Formula, Space group, Case, Theory, Remark, Result, experiment
Ba3Se2Po, P-3m1, "(10-10) surface, 12.3 Å film", HISS+SOC, -, surface ionization energy 4.3 eV, -
La2FeAlO6, R-3, "(10-14) surface, ending in 2 O over La2FeAlO2, from the bulk band edges", r2SCAN+U, -, surface ionization energy 6.2 eV, -
PdSiSe3, C2/m, "(001) surface, ending in Se over Si, from the bulk band edges", HSE06, -, surface ionization energy 6.2 eV, -
Cd2GeP4, Pnma, "(1 0 1) face, terminated by 2 Cd, with P beneath, from the bulk band edges", HSE06, -, surface ionization energy 4.9 eV, -
BiAsS3, P21/c, (010) surface, r2SCAN+rVV10, -, surface ionization energy 5.7 eV, -
half-Heusler ScNiSb, -, "(1 1 0) face, ScNiSb-terminated, with ScNiSb beneath, from the bulk band edges", r2SCAN, -, surface ionization energy 4.0 eV, -
C, Fd-3m, (3 1 1) face, r2SCAN, -, surface ionization energy 6.2 eV, "C (diamond, Fd-3m): surface ionisation energy 6.02 eV (single crystal, photoelectric threshold, type IIb, photoemission)"
GaTeSiAs, -, "two-dimensional crystal, bilayer, parallel stacking, Te over Te", BEEF-vdW, doubtful, ionization potential 5.6 eV, -
Eu2H3Br, P-3m1, "(11-20) face, 7.9 Å thick", HSEsol, -, surface ionization energy 2.9 eV, -
ZnSiAsP, I212121, "(001) surface, ending in half a plane of As over ZnSi, from the bulk band edges", r2SCAN, -, surface ionization energy 5.6 eV, -
LaFI2, -, two-dimensional crystal, TASK, -, ionization potential 7.0 eV, -
K2AgF4, P21/c, (1 0 -2) face, r2SCAN, -, surface ionization energy 5.2 eV, -
BaCuSF, P4/nmm, "(1 0 0) face, 12.1 Å thick", HSE06, -, surface ionization energy 4.2 eV, -
MgCd2Zn3S6, P31m, "(10-10) face, 17.6 Å thick", PBEsol+D3, -, surface ionization energy 6.1 eV, -
Sr2Co(PO4)2, P21/c, "(010) surface, ending in Sr over O, from the bulk band edges", HSE06, -, surface ionization energy 5.9 eV, -
LaMo2SbO9, C2/c, "(0 1 0) face, terminated by 2 Sb, with 2 O, 2 O and 6 O beneath, from the bulk band edges", HSE06, -, surface ionization energy 7.0 eV, -
Cu4P3Se4, P-1, "(0 1 1) face, Se-terminated, with Cu beneath, from the bulk band edges", HSE06, -, surface ionization energy 5.3 eV, -
MgSc2SnO6, -, "film with its surfaces parallel to the (10-10) planes, thickness: approx. 9 Å, indexing: ordered cell, substitution: In for outermost Sc", LDA, -, ionization potential 6.2 eV, -
Al2GeTe, I-42d, "(1 0 1) face, terminated by half a layer of Al, with Te beneath, from the bulk band edges", r2SCAN+rVV10, -, surface ionization energy 4.9 eV, -
FeAl2F9, P-3m1, "(01-11) face, terminated by half a layer of F, with FeAl2F6 beneath, from the bulk band edges", r2SCAN+U, -, surface ionization energy 11.3 eV, -
ordered AlP0.25As0.25Sb0.5, Cm, "(0 1 0) face, 8.3 Å thick", r2SCAN, -, surface ionization energy 5.4 eV, -
Mo4Se7S, R3m, "sheet, 1 layer", LDA+SOC, doubtful, surface ionization energy 5.5 eV, -
CaFe2(P2O7)2, P-1, "(0 0 1) face, terminated by half a layer of CaFe, with O beneath, from the bulk band edges", HSE06, -, surface ionization energy 7.8 eV, -
Si4ON4H2, Cmc21, (1 0 0) face, r2SCAN+D4, -, surface ionization energy 6.8 eV, -
ordered GeS0.5Te0.5, P21/m, "(1 0 0) face, 17.3 Å thick", HSE06, -, surface ionization energy 4.7 eV, -
C9H11ClCuN6, Pmn21, "(1 0 0) face, H-terminated, with H and N beneath, from the bulk band edges", HSE06, -, surface ionization energy 6.0 eV, -
ZnAlPSe, R3m, (11-20) face, r2SCAN, -, surface ionization energy 6.0 eV, -
Y2MnO4(AsO4), I-4m2, "(1 0 0) face, terminated by 2 O, with Y2MnO4As beneath, from the bulk band edges", HSE06, -, surface ionization energy 8.1 eV, -
karrooite (MgTi2O5), Cmcm, "(0 0 1) face, terminated by half a layer of MgO, with O beneath, from the bulk band edges", HSE06, -, surface ionization energy 7.1 eV, -
Zn4OS3, P-43m, "(110) surface, ending in Zn2OS over Zn, from the bulk band edges", HSE06, -, surface ionization energy 6.3 eV, -
CdInPS, R3m, "(11-20) face, 6.2 Å thick", AM05, -, surface ionization energy 5.5 eV, -
rhombohedral LaGaO3, R-3c, "(10-11) face, terminated by half a layer of LaO, with O beneath, from the bulk band edges", HSE06, -, surface ionization energy 6.3 eV, -